According to SevenNet-l3i5 (machine-learned potential), Ru<sub>2</sub>IrCuAl<sub>4</sub> (space group Pmmm, #47) has a unit-cell volume (Z = 1) of 107.1 Å³ and a volume per atom of 13.38 Å³.
According to MS2, hexagonal Pd<sub>2</sub>Ge (space group P-62m, #189) has a cell volume of 132.0 Å³ and a number of atoms in the cell of 9.
According to MACE-MPA-0 (machine-learned potential), DyHO<sub>2</sub> (space group P2<sub>1</sub>/m, #11) has a unit cell volume (8 atoms) of 90.58 Å³.
According to vdW-DF3-opt2, NaCdPTe4 (space group I-4) has a unit cell volume (14 atoms) of 512.0 Å³.
At the GFN1-xTB (tight binding) level, 8H-silicon carbide (space group P6<sub>3</sub>mc, #186) shows a unit-cell volume of 180.5 Å³, a number of formula units Z of 8 and a volume per atom of 11.28 Å³.
At the Stillinger-Weber (force field) level, Cd<sub>4</sub>ZnS<sub>2</sub>Se<sub>3</sub> (space group Imm2, #44) shows a cell volume V (20 atoms) of 509.5 Å³.
According to r2SCAN, PbNdMgTaO6 (space group R3) has a cell volume (hexagonal axes, Z = 3) of 384.3 Å³.
According to HSE06, Ba<sub>2</sub>SrCa (space group F-43m, #216) has a volume of the conventional unit cell of 917.8 Å³ and a number of atoms in the cell of 16.
At the r2SCAN level, HfZr<sub>3</sub>CN<sub>3</sub> (space group Pm-3m, #221) shows a unit cell volume (8 atoms) of 97.44 Å³ and a volume per atom of 12.18 Å³.
At the GFN1-xTB (tight binding) level, Si<sub>5</sub>CGe<sub>4</sub> (space group I-4m2, #119) shows a unit cell volume of 402.5 Å³ and a number of atoms in the cell of 20.
At the PET-OMAD-S (machine-learned potential) level, Pt<sub>2</sub>GeSi (space group Pmn2<sub>1</sub>, #31) shows a cell volume V (8 atoms) of 124.0 Å³.
According to PBE0, gamma′-tetrairon nitride (space group Pm-3m, #221) has a cell volume V of 56.35 Å³, a number of atoms in the cell of 5 and a volume per atom of 11.27 Å³.
At the HSE06 level, SrZn<sub>2</sub>As<sub>2</sub> (space group P-3m1, #164) shows a unit cell volume (Z = 1) of 113.2 Å³ and a volume per atom of 22.65 Å³.
At the MS2 level, lithium zirconium nitride (Li<sub>2</sub>ZrN<sub>2</sub>) (space group P-3m1, #164) shows a unit cell volume of 50.08 Å³, a number of formula units Z of 1 and a volume per atom of 10.02 Å³.
According to SCAN, YScPd<sub>2</sub> (space group Fm-3m, #225) has a cell volume (Z = 4) of 311.1 Å³.
According to PBEsol, HgInPTe (space group R3m, #160) has a unit-cell volume (hexagonal axes) of 353.9 Å³, a number of atoms in the cell of 12 and a volume per atom of 29.49 Å³.